cubic VN (100)/monoclinic CuAl (001) by r²SCAN+rVV10 => interface separation energy 2.17 J/m^2, shortest nearest-neighbor distance across the interface 1.94 Å, contact potential difference (CPD) -0.24 eV
anti-PbCl2-type Cs2S (100)/cubic GaP (100) by r²SCAN+rVV10 => interface separation energy 0.705 J/m^2, shortest nearest-neighbor distance across the interface 2.27 Å, dipole potential step across the interface -2.85 eV